DFT results

| Crystal | Symmetry | Case | Theory | Lattice thermal conductivity in its best direction at 300 K by the Boltzmann equation in PBEsol [W/(m K)] | Mean lattice thermal conductivity with one isotope of each element at 300 K by the Boltzmann equation in PBEsol [W/(m K)] | Share of the heat-carrying phonons' scattering that is by four-phonon collisions at 300 K by the Boltzmann equation in PBEsol [%] | Free path beyond which half of the heat is carried at 300 K by the Boltzmann equation in PBEsol [nm] | Lattice thermal conductivity along a at 300 K by the Boltzmann equation in PBEsol [W/(m K)] | Lattice thermal conductivity along b at 300 K by the Boltzmann equation in PBEsol [W/(m K)] |
|---|---|---|---|---|---|---|---|---|---|
| tetragonal ordered ZnSe0.2S0.8 | I-4, no. 82 | temperature: 300 | DFT (PBEsol) | 24.22 | 25.44 | 17.8 | 321.6 | 24.22 | 24.22 |